When Sc3AsTe2 [C2/m] is calculated with r²SCAN, the volume of the unit cell is 572.2 Å³ and the number of formula units Z is 4. We ran r2SCAN+rVV10 on TlV5Se8 [Cm, No. 8] and found that its unit-cell volume is 579.6 Å³ and its number of atoms in the cell is 28.